Computed values

N at an interstitial site (Nᵢ) in non-crystalline La₂Si₂O₇ (average over sites) was studied in HSE06 (remark: this method missed its lab check; a learned potential made the glass), where its E_vert(-3→-2) referenced to the valence band maximum equals 1.36 eV and its unrelaxed charge transition level, energy below E_CBM, -3 → -2 in the -3 geometry equals 4.49 eV. Within HSE06, Cr replacing Si (Cr_Si) in non-crystalline Na₂Si₂O₅ (average over sites) (remark: this method missed its lab check; a learned potential made the glass; HSE06 spreads holes too much in silica; only 2 of 6 sites gave a value) is found to have an E_vert(+2→+1) referenced to the valence band maximum of 1.81 eV, an unrelaxed charge transition level, energy below E_CBM, +2 → +1 in the +2 geometry of 3.48 eV, an E_vert(+1→+2) referenced to the valence band maximum of -1.10 eV and an unrelaxed charge transition level, energy below E_CBM, +1 → +2 in the +1 geometry of 6.39 eV. A native O interstitial (Oᵢ) in non-crystalline Ga₂O₃ (average over sites) was studied in HSE06 (remark: this method missed its lab check; a learned potential made the glass), where its E_vert(+1→0) referenced to the valence band maximum equals 3.52 eV, its unrelaxed charge transition level, energy below E_CBM, +1 → 0 in the +1 geometry equals 0.23 eV, its E_vert(-2→-1) referenced to the valence band maximum equals 0.44 eV and its unrelaxed charge transition level, energy below E_CBM, -2 → -1 in the -2 geometry equals 3.31 eV. Al at an interstitial site (Alᵢ) in non-crystalline La₂O₃ (average over sites) was studied in HSE06 (remark: this method missed its lab check; a learned potential made the glass; only 1 of 4 sites gave a value), where its E_vert(+2→+3) referenced to the valence band maximum equals 1.70 eV and its unrelaxed charge transition level, energy below E_CBM, +2 → +3 in the +2 geometry equals 2.97 eV.